{"compound": "WYC2", "space_group": "Pnma", "system": "(001) surface", "method": "DFT (r2SCAN)", "surface energy [J/m2]": 1.83}